When trigonal Mg₅CdS₆ (P31m, #157) (temperature: 600, bands: hse06, doping: 21) is calculated with r2SCAN's bands fitted to HSE06's (with spin-orbit coupling), the band gap of the bands used, in HSE06 with spin-orbit coupling, negative for an overlap is 4.05 eV.
When trigonal RbCu₃O₂ (P3̄m1, #164) (temperature: 600, bands: hse06, doping: 21) is calculated with r2SCAN's bands fitted to HSE06's (with spin-orbit coupling), the band gap of the bands used, in HSE06 with spin-orbit coupling, negative for an overlap is 2.71 eV.
We ran r2SCAN's bands fitted to HSE06's (with spin-orbit coupling) on rhombohedral SnSb₂Te₄ (R3̄m, #166) (temperature: 600, bands: hse06, doping: 19) and found that its band gap of the bands used, in HSE06 with spin-orbit coupling, negative for an overlap is 0.12 eV.